Computed values

Crystal & Symmetry & System & Functional & Remark & Result \\
\hline
BaCaOSe & P63mc & - & PBEsol & - & bulk modulus B$_{0}$ 48 GPa \\
Pd5Pt2Cu5 & C2/m & - & r2SCAN & - & interband contribution to ε$_{2}$ at 0.5 eV 80; interband contribution to ε$_{2}$ at 0.75 eV 56; interband contribution to ε$_{2}$ at 1 eV 45; interband contribution to ε$_{2}$ at 1.25 eV 39; interband contribution to ε$_{2}$ at 1.5 eV 29; interband contribution to ε$_{2}$ at 2 eV 19 \\
Ru5Co3Ge2Si6 & P4mm & Ni substituting for Si (site 4 of 6), 16.7% Ni & PBEsol+DMFT & - & largest long-lived d-shell local moment in the paramagnetic state 0.407 Bohr magnetons; max. instantaneous d moment 1.478 Bohr magnetons \\
La$_{3}$IrIn$_{3}$Si$_{2}$ & P$\bar{6}$2m, no. 189 & - & r2SCAN & metallic, and in good metals electrons carry most of the heat & B/G 1.58; longitudinal wave velocity 4.40 km/s; shear wave velocity 2.58 km/s; average acoustic velocity 2.86 km/s; Debye temperature θ$_{D}$ 295 K; minimum lattice thermal conductivity 0.64 W/(m K) \\
LaPr$_{3}$Al$_{4}$O$_{12}$ & R32, no. 155 & - & r2SCAN & - & largest eigenvalue of κ$_{lat}$ (r2SCAN, phonon BTE, T = 300 K) 9.89 W/(m K) \\
Cu$_{2}$RuO$_{5}$ & C2/m, no. 12 & - & r2SCAN & - & formation enthalpy -0.75 eV atom⁻¹ \\
olivine-type Mg$_{2}$GeSe$_{4}$ & - & 300 K & r2SCAN & - & lattice thermal conductivity along the a axis within a single 100 nm grain 1.3 W/(m K); phonon thermal conductivity in the b direction inside one 100 nm grain 1.9 W/(m K); lattice thermal conductivity along the c axis within a single 100 nm grain 2.5 W/(m K) \\
CuCNTe & P63mc & - & LAK & - & formation enthalpy 0.24 eV atom⁻¹ \\
type-I clathrate Ba$_{4}$Cu$_{3}$Si$_{20}$ & - & - & r2SCAN & - & volume 20.4 A^3/atom \\
CdZn$_{7}$S$_{6}$Se$_{2}$ & P1, no. 1 & $\mathrm{Vac_{Zn}}^{×}$ defect (site 5 of 7), supercell size: 32 atoms, reference: pure elements & r2SCAN & - & defect formation enthalpy ΔH$_{f}$ 3.79 eV \\
zirconium pentatelluride & Cmcm, no. 63 & negative charge carriers (e⁻) & HSE06 + SOC & - & thermopower S with 1e+18 carriers/cm³ at 900 K -55 μV/K; thermopower S with 1e+19 carriers/cm³ at 900 K -83 μV/K; thermopower S with 1e+20 carriers/cm³ at 900 K -204 μV/K; thermopower S with 1e+21 carriers/cm³ at 900 K -106 μV/K \\
Li$_{2}$OsO$_{5}$ & Cc, no. 9 & - & r2SCAN shifted to the HSE06 gap & - & long-wavelength refractive index 2.23; ε$_{∞}$ 4.99; real part of the complex refractive index at 589 nm 2.38; long-wavelength birefringence 0.194; 589 nm birefringence 0.252; Abbe coefficient 9.9 \\
CaTmInCl$_{6}$ & P$\bar{3}$1c, no. 163 & - & r2SCAN+rVV10 & 4f levels left out & hull distance 26 meV per atom; ρ 3.26 g cm⁻³ \\
rubidium hexafluorostannate & P$\bar{3}$m1, no. 164 & - & r2SCAN shifted to the HSE06 gap & - & long-wavelength refractive index 1.45; ε$_{∞}$ 2.10; real part of the complex refractive index at 589 nm 1.46; long-wavelength birefringence 0.013; 589 nm birefringence 0.013; Abbe coefficient 97 \\
Cu$_{5}$Te$_{6}$ & C2/m, no. 12 & - & r2SCAN & - & ρλ product along the least favorable axis 16.4 ×10⁻¹⁶ Ω m² \\
Y$_{3}$Ni$_{7}$B$_{2}$ & R$\bar{3}$m, no. 166 & - & r2SCAN & - & calculated band gap E$_{g}$ 0.00 eV \\